Simulation summary

| crystal | space group | method | specific heat (300 K) [kJ/(kg K)] |
|---|---|---|---|
| double perovskite tricalcium tellurate | - | r²SCAN | 0.571 |
| spinel nickel orthogermanate | - | r2SCAN+U | 0.516 |
| cubic lanthanum(III) oxide | - | r²SCAN | 0.336 |
| ZrBaN₂ | P4/nmm, No. 129 | r²SCAN | 0.324 |
| TaRuSb | F-43m | r²SCAN | 0.176 |
| clinopyroxene MnCaSi₂O₆ | - | r2SCAN+U | 0.699 |